Computed values

| Crystal | Space group | Case | Theory | Remark | Result |
|---|---|---|---|---|---|
| Sr2Ir3AgGa4 | P-4m2 | - | r2SCAN | - | elastic constant (C11) 148 GPa; elastic constant (C12) 69.1 GPa; elastic constant (C13) 102 GPa; elastic constant (C33) 151 GPa; elastic constant (C44) 38.3 GPa; elastic constant (C66) 17.1 GPa |
| RhV$_8$ | No. 139 | - | r2SCAN | - | formation energy -0.2 eV per atom |
| Sn$_2$Pt$_2$Mg$_3$ | No. 194 | - | r2SCAN | - | interband ε2 (0.5 eV) 51; interband ε2 (0.75 eV) 38; interband ε2 (1 eV) 31; interband ε2 (1.25 eV) 25; interband ε2 (1.5 eV) 33; interband ε2 (2 eV) 18 |
| SnTi$_2$N | No. 194 | - | r2SCAN | - | lattice constant a 3.155 Å; lattice constant c 13.42 Å |
| Ti2NbAl5 | I4/mmm | - | r2SCAN | - | reflectance (450 nm) 50 %; reflectance (550 nm) 53 %; reflectance (633 nm) 56 %; reflectance (650 nm) 55 % |
| Ga$_2$Au$_2$S$_3$Te | No. 5 | - | PBEsol+D3(BJ) | - | formation energy -0.3 eV per atom |
| Cu$_3$La$_3$As$_4$ | No. 220 | - | r2SCAN | - | calculated band gap 0.7 eV |
| CdKI$_2$Br | No. 123 | - | HSE06 | - | formation energy -1.2 eV per atom |
| PrInO3 | No. 62 | In-on-Pr antisite, under the most favorable growth conditions for the defect | r2SCAN with HSE06 band edges | further charges may be stable | formation energy with Fermi level at valence band top (charge -1) 4.63 eV; formation energy with Fermi level at valence band top (charge -2) 8.17 eV |
| PaKRb$_2$I$_8$ | No. 2 | - | r2SCAN+rVV10 | - | mean Bader basin volume (Rb) 29.8 Å³; mean Bader basin volume (K) 24.6 Å³; mean Bader basin volume (Pa) 20.9 Å³; mean Bader basin volume (I) 54.3 Å³ |
| TiNiP2 | P4/nmm | - | r2SCAN | - | electrons per atom (filled shells, Ti 3d) 3.1; band centre from the Fermi level (filled shells, Ti 3d) -2.70 eV; electrons per atom (filled shells, Ni 3d) 8.9; band centre from the Fermi level (filled shells, Ni 3d) -2.58 eV; electrons per atom (filled shells, P 3p) 3.6; band centre from the Fermi level (filled shells, P 3p) -5.01 eV |
| Al$_3$PdHf$_3$ | No. 63 | - | r2SCAN | - | formation energy -0.5 eV per atom |
| TcCs$_2$IBr$_5$ | No. 107 | - | r2SCAN+rVV10 | - | mean spins with what they induce (Tc) 3 μB |
| CaS$_2$O$_7$ | No. 2 | - | r2SCAN | - | highest phonon frequency 1357 cm-1; highest longitudinal phonon frequency at gamma 1357 cm-1; mean phonon frequency 514 cm-1; Debye temperature of the mean phonon frequency 987 K; widest phonon gap 245 cm-1; zero point energy 95.6 meV/atom |
| Ir$_2$Nb$_3$Ti$_3$ | No. 155 | - | PBEsol | - | lowest optical phonon at the zone centre (negative if imaginary) 122.7 cm⁻¹; resistivity from phonons at 300 K (in the basal plane) 30.66 μΩ cm; resistivity from phonons at 300 K (along c) 26.91 μΩ cm; electron-phonon coupling constant λ 0.303; electrons' mean free path at 300 K 5.240 nm |
| Ir$_{12}$Ru$_3$Cr | No. 123 | - | r2SCAN | - | nearest neighbours (Cr–Ir) 2.70 Å; nearest neighbours (Ir–Ir) 2.70 Å; nearest neighbours (Ru–Ir) 2.70 Å |